With GGA-PBEsol, we obtain for MgZnMo2N4 [P-3m1, No. 164] a unit cell volume (8 atoms) of 77.89 Å³ and a volume per atom of 9.736 Å³. Calculations on CuPt-ordered In2SbAs with MACE-MPA-0+D3(BJ) (machine-learned potential) yield a volume of the conventional unit cell (hexagonal axes) of 380.8 Å³, a number of atoms in the cell of 12 and a volume per atom of 31.74 Å³. With GGA-PBEsol, we obtain for Y8Ni4Al3Ga [I4/mmm, No. 139] a unit cell volume of 657.9 Å³ and a number of formula units Z of 2. With r2SCAN meta-GGA, we obtain for RbSrPt4 [Cmmm] a cell volume V (12 atoms) of 272.4 Å³ and a volume per atom of 22.70 Å³. With SG4, we obtain for CdHg3Zn3Te7 [R3m, No. 160] a unit-cell volume (hexagonal axes, Z = 3) of 1326 Å³ and a volume per atom of 31.58 Å³. Calculations on FeNiB2 [Amm2, No. 38] with PET-OMat-S (machine-learned potential) yield a unit cell volume (Z = 2) of 63.60 Å³ and a volume per atom of 7.950 Å³. With HSE06 hybrid DFT, we obtain for CuBiO2 [C2/m, No. 12] a unit cell volume of 283.3 Å³, a number of formula units Z of 4 and a volume per atom of 17.71 Å³. Calculations on TiTaRu2 [Pmma, No. 51] with MACE-MPA-0 (machine-learned potential) yield a unit-cell volume (8 atoms) of 121.4 Å³. Calculations on PtNi3Ge4 [P4/mmm, No. 123] with PET-OMat-S (machine-learned potential) yield a conventional cell volume of 111.6 Å³ and a number of formula units Z of 1. Calculations on D022 niobium trialuminide with GGA-PBE yield a volume of the unit cell (8 atoms) of 128.3 Å³. With r2SCAN+U+rVV10, we obtain for Cr2VO6 [Pna21, No. 33] a unit-cell volume of 346.3 Å³ and a number of atoms in the cell of 36. Calculations on TaNbFe [Imma] with PET-OMat-S (machine-learned potential) yield a cell volume of 191.6 Å³ and a number of atoms in the cell of 12. Calculations on TiV3Sn2Ge2 [P3m1, No. 156] with r2SCAN meta-GGA (remark: doubtful) yield a cell volume (Z = 1) of 144.6 Å³. Calculations on AgNpCl6 [C2/m] with r2SCAN+rVV10 yield a unit cell volume of 426.1 Å³ and a number of formula units Z of 2. With GGA-PBEsol, we obtain for CaRhN [P42/mmc] a unit cell volume (6 atoms) of 93.54 Å³. Calculations on GeSi4C5 [I-4m2] with r2SCAN meta-GGA yield a unit-cell volume of 212.7 Å³ and a number of atoms in the cell of 20.